Calculated properties

compound & space group & system & observed & theory & remark & result \\
\hline
intermetallic SrScPd$_2$Al & I$\bar{4}$m2 & - & - & r2SCAN & - & 450 nm reflectance 43 %; 550 nm reflectance 50 %; 633 nm reflectance 55 %; 650 nm reflectance 55 % \\
SrAl2SiO3N2 & P212121 & (011) surface, ending in O over SrO & - & r2SCAN & - & occupied surface-state energy referenced to the valence band top 0.47 eV; lowest empty surface level below the bottom of the conduction band 0.92 eV; average surface stress (f$_{xx}$ + f$_{yy}$)/2 (positive in tension) 0.4 N/m \\
La5RhSi2 & Pnma & - & - & r2SCAN & - & La 5d orbital occupancy per atom 2.1; mean energy of the filled lanthanum 5d states measured from the Fermi level -1.74 eV; La 4f orbital occupancy per atom 0.2; mean energy of the filled lanthanum 4f states measured from the Fermi level -1.53 eV; Rh 4d orbital occupancy per atom 8.2; mean energy of the filled rhodium 4d states measured from the Fermi level -2.88 eV \\
SrMg3Ag2 & P6/mmm & - & - & r2SCAN & - & real permittivity ε′ at 633 nm -15; imaginary dielectric function ε$_2$(633 nm) 9.2 \\
Rb2KMg2F7 & I4/mmm & - & - & r2SCAN & - & principal component of the electric field gradient at the rubidium site 0.57 ×10²¹ V/m²; EFG asymmetry (Rb) 0.00; modulus of the rubidium nuclear quadrupole coupling e²Qq/h 1.83 MHz; position of the highest-frequency peak in the rubidium NQR spectrum 0.916 MHz; principal component of the electric field gradient at the potassium site 0.027 ×10²¹ V/m²; EFG asymmetry (K) 0.00 \\
Ag2Al2TeSe3 & C2 & - & - & r2SCAN & signs depend on the cell's orientation & SHG coefficient d$_{23}$ -16.8 pm/V; SHG coefficient d$_{14}$ -11.7 pm/V; SHG coefficient d$_{22}$ -7.09 pm/V; SHG coefficient d$_{16}$ 6.92 pm/V \\
cesium manganese oxide (Cs$_2$MnO$_4$) & Pnma & - & - & r2SCAN+U and HSE06 & - & high-frequency dielectric constant 2.85; phonon contribution to the static permittivity 4.47; refractive index 1.69; birefringence Δn 0.026; below-gap reflectance 0.065; electronic polarizability 13.5 Å³ per formula unit \\
intermetallic Pt$_3$Au$_2$ & P$\bar{3}$m1 & +3% biaxial strain in the (11-20) plane & - & EAM (force field) & - & strain energy 23.13 meV per atom; mean in-plane stress σ$_∥$ (positive = tensile) 7.567 GPa \\
LaY3Sc4O12 & Pm & - & - & r2SCAN & signs depend on the cell's orientation & piezoelectric charge coefficient d11 -1.2 pC/N; piezoelectric charge coefficient d12 0.0 pC/N; piezoelectric charge coefficient d13 0.7 pC/N; piezoelectric charge coefficient d15 2.4 pC/N; piezoelectric charge coefficient d24 2.4 pC/N; piezoelectric charge coefficient d26 -3.5 pC/N \\
barium strontium uranium oxide (BaSr$_2$UO$_6$) & Pc & - & - & r2SCAN & - & O 2p orbital occupancy per atom 4.9; O 2p-band center vs. VBM (occupied states) -1.52 eV \\
Ca$_2$ZnSbN & P4/mmm & n-type carriers & - & HSE06+SOC & - & Seebeck coefficient at 900 K and a carrier concentration of 1e+18 cm⁻³ 24 μV/K; Seebeck coefficient at 900 K and a carrier concentration of 1e+19 cm⁻³ 23 μV/K; Seebeck coefficient at 900 K and a carrier concentration of 1e+20 cm⁻³ 13 μV/K; Seebeck coefficient at 900 K and a carrier concentration of 1e+21 cm⁻³ -49 μV/K \\
Sr3CaPu2N6 & C2/m, No. 12 & - & - & r2SCAN & - & energy above hull (E$_{hull}$) 0.0 meV per atom; atomization energy per atom 4.75 eV per atom; crystallographic density D$_x$ 7.38 g/cc; formation energy per atom including spin-orbit coupling -1.244 eV per atom \\
copper selenide (CuSe$_2$) & Pnnm & - & - & r2SCAN & - & average interband contribution to Im(ε) in the 800–2500 nm range 11 \\
C$_9$H$_{12}$INO$_3$ & P2$_1$ & - & - & r2SCAN+rVV10 & - & rigidity modulus 6.1 GPa; modulus of elasticity 16.3 GPa; Poisson ratio (ν) 0.33; crystallographic density D$_x$ 1.97 g/cc; bulk modulus of elasticity 15.1 GPa; universal elastic anisotropy index 1.8 \\
Ni$_2$In/O-terminated diamond(111) metal-semiconductor junction & - & - & - & r2SCAN & - & interface energy per unit area -2.05 J/m2 \\
cubic SrCl$_2$ & - & - & static permittivity 9.2 (fluorite, 298 K) & r2SCAN0 & - & static relative permittivity 7.0 \\